When YScW2N6 in C2/c (at 600 K) is calculated with DFT-r2SCAN, the frequency at 50% cumulative lattice thermal conductivity for 100 nm grains is 65 cm-1 and the frequency at 90% cumulative lattice thermal conductivity for 100 nm grains is 239 cm-1.

We ran DFT-r2SCAN on NaCuC2 in P4/mmm (at 300 K) and found that its frequency at 50% cumulative lattice thermal conductivity for 100 nm grains is 151 cm-1.

We ran DFT-r2SCAN on Al2CS in I-42d (600 K) and found that its frequency at 50% cumulative lattice thermal conductivity for 100 nm grains is 157 cm-1 and its frequency at 90% cumulative lattice thermal conductivity for 100 nm grains is 288 cm-1.

We ran r2SCAN+rVV10 on IO2F in P212121 (at 300 K) and found that its frequency at 50% cumulative lattice thermal conductivity for 100 nm grains is 52 cm-1 and its frequency at 90% cumulative lattice thermal conductivity for 100 nm grains is 313 cm-1.

We ran DFT-r2SCAN on AgCu2AsS4 in I-42m (at 300 K) and found that its frequency at 50% cumulative lattice thermal conductivity for 100 nm grains is 44 cm-1 and its frequency at 90% cumulative lattice thermal conductivity for 100 nm grains is 107 cm-1.

We ran DFT-r2SCAN on CaNbSbO6 in P-31c (at 300 K) and found that its frequency at 50% cumulative lattice thermal conductivity for 100 nm grains is 82 cm-1 and its frequency at 90% cumulative lattice thermal conductivity for 100 nm grains is 227 cm-1.

When NiMoO4 (nickel molybdate) in Cmcm (600 K) is calculated with r2SCAN+U, the frequency at 50% cumulative lattice thermal conductivity for 100 nm grains is 84 cm-1 and the frequency at 90% cumulative lattice thermal conductivity for 100 nm grains is 248 cm-1.

We ran DFT-r2SCAN on Ag2GaSbS4 in Pmn2_1 (300 K) and found that its frequency at 50% cumulative lattice thermal conductivity for 100 nm grains is 28 cm-1 and its frequency at 90% cumulative lattice thermal conductivity for 100 nm grains is 139 cm-1.

When ScZrMoO6 in P4_2nm (600 K) is calculated with r2SCAN+U, the frequency at 50% cumulative lattice thermal conductivity for 100 nm grains is 101 cm-1 and the frequency at 90% cumulative lattice thermal conductivity for 100 nm grains is 259 cm-1.

When ordered W0.5Mo0.5TeSe in P3m1 (300 K) is calculated with r2SCAN+rVV10, the frequency at 50% cumulative lattice thermal conductivity for 100 nm grains is 70 cm-1 and the frequency at 90% cumulative lattice thermal conductivity for 100 nm grains is 116 cm-1.

When AuAlSe2 in P42/m (at 600 K) is calculated with r2SCAN+rVV10, the frequency at 50% cumulative lattice thermal conductivity for 100 nm grains is 36 cm-1 and the frequency at 90% cumulative lattice thermal conductivity for 100 nm grains is 169 cm-1.

When Na3AgO2 in Ibam (300 K) is calculated with DFT-r2SCAN, the frequency at 50% cumulative lattice thermal conductivity for 100 nm grains is 69 cm-1 and the frequency at 90% cumulative lattice thermal conductivity for 100 nm grains is 228 cm-1.

We ran DFT-r2SCAN on Zn2Al2S5 in P2_1 (300 K) and found that its frequency at 50% cumulative lattice thermal conductivity for 100 nm grains is 57 cm-1 and its frequency at 90% cumulative lattice thermal conductivity for 100 nm grains is 116 cm-1.

We ran DFT-r2SCAN on Pb3TiO5 in P2_1 (300 K) and found that its frequency at 50% cumulative lattice thermal conductivity for 100 nm grains is 30 cm-1 and its frequency at 90% cumulative lattice thermal conductivity for 100 nm grains is 326 cm-1.

When Pd2In2O7 pyrochlore (300 K) is calculated with DFT-r2SCAN, the frequency at 50% cumulative lattice thermal conductivity for 100 nm grains is 89 cm-1 and the frequency at 90% cumulative lattice thermal conductivity for 100 nm grains is 263 cm-1.

We ran r2SCAN+rVV10 on ZnIn2SeS3 in P1 (300 K) and found that its frequency at 50% cumulative lattice thermal conductivity for 100 nm grains is 45 cm-1 and its frequency at 90% cumulative lattice thermal conductivity for 100 nm grains is 83 cm-1.

We ran DFT-r2SCAN on Sr2MnZrS5 in Cmc2_1 (300 K) and found that its frequency at 50% cumulative lattice thermal conductivity for 100 nm grains is 60 cm-1 and its frequency at 90% cumulative lattice thermal conductivity for 100 nm grains is 157 cm-1.

We ran DFT-r2SCAN on Na2PtF6 in P321 (at 300 K) and found that its frequency at 50% cumulative lattice thermal conductivity for 100 nm grains is 27 cm-1 and its frequency at 90% cumulative lattice thermal conductivity for 100 nm grains is 79 cm-1.

We ran DFT-r2SCAN on half-Heusler titanium nickel tin (600 K) and found that its frequency at 50% cumulative lattice thermal conductivity for 100 nm grains is 84 cm-1 and its frequency at 90% cumulative lattice thermal conductivity for 100 nm grains is 143 cm-1.

When SrMg2WN4 in Pmn2_1 (300 K) is calculated with DFT-r2SCAN, the frequency at 50% cumulative lattice thermal conductivity for 100 nm grains is 71 cm-1 and the frequency at 90% cumulative lattice thermal conductivity for 100 nm grains is 233 cm-1.

When AgGaSnSe4 in I-4 (600 K) is calculated with r2SCAN+rVV10, the frequency at 50% cumulative lattice thermal conductivity for 100 nm grains is 28 cm-1 and the frequency at 90% cumulative lattice thermal conductivity for 100 nm grains is 64 cm-1.

When CuFeAlO4 in P21 (at 600 K) is calculated with r2SCAN+U, the frequency at 50% cumulative lattice thermal conductivity for 100 nm grains is 77 cm-1 and the frequency at 90% cumulative lattice thermal conductivity for 100 nm grains is 188 cm-1.

When Hf2Pd2GaSb in I-42d (600 K) is calculated with DFT-r2SCAN, the frequency at 50% cumulative lattice thermal conductivity for 100 nm grains is 61 cm-1 and the frequency at 90% cumulative lattice thermal conductivity for 100 nm grains is 130 cm-1.

When ordered In0.25Ga0.75N in P3m1 (300 K) is calculated with DFT-r2SCAN, the frequency at 50% cumulative lattice thermal conductivity for 100 nm grains is 150 cm-1 and the frequency at 90% cumulative lattice thermal conductivity for 100 nm grains is 232 cm-1.

We ran DFT-r2SCAN on BaScSe2F in P4/mmm (300 K) and found that its frequency at 50% cumulative lattice thermal conductivity for 100 nm grains is 137 cm-1 and its frequency at 90% cumulative lattice thermal conductivity for 100 nm grains is 247 cm-1.

We ran DFT-r2SCAN on MgGe(BO3)2 in R-3 (300 K) and found that its frequency at 50% cumulative lattice thermal conductivity for 100 nm grains is 153 cm-1 and its frequency at 90% cumulative lattice thermal conductivity for 100 nm grains is 340 cm-1.

When FeCO3 (iron carbonate) in C2/c (300 K) is calculated with r2SCAN+U, the frequency at 50% cumulative lattice thermal conductivity for 100 nm grains is 119 cm-1 and the frequency at 90% cumulative lattice thermal conductivity for 100 nm grains is 237 cm-1.

When delafossite cuprous chromite (300 K) is calculated with r2SCAN+U, the frequency at 50% cumulative lattice thermal conductivity for 100 nm grains is 178 cm-1 and the frequency at 90% cumulative lattice thermal conductivity for 100 nm grains is 304 cm-1.

When YTiSi2O7 in C2 (600 K) is calculated with r2SCAN+U, the frequency at 50% cumulative lattice thermal conductivity for 100 nm grains is 91 cm-1 and the frequency at 90% cumulative lattice thermal conductivity for 100 nm grains is 378 cm-1.

We ran DFT-r2SCAN on CuScSeS in C2/m (300 K) and found that its frequency at 50% cumulative lattice thermal conductivity for 100 nm grains is 54 cm-1 and its frequency at 90% cumulative lattice thermal conductivity for 100 nm grains is 129 cm-1.

When delafossite AgScO2 in R-3m (at 300 K) is calculated with DFT-r2SCAN, the frequency at 50% cumulative lattice thermal conductivity for 100 nm grains is 135 cm-1 and the frequency at 90% cumulative lattice thermal conductivity for 100 nm grains is 312 cm-1.

We ran DFT-r2SCAN on Pr3Si2O7Cl3 in P2_1 (600 K) and found that its frequency at 50% cumulative lattice thermal conductivity for 100 nm grains is 45 cm-1 and its frequency at 90% cumulative lattice thermal conductivity for 100 nm grains is 419 cm-1.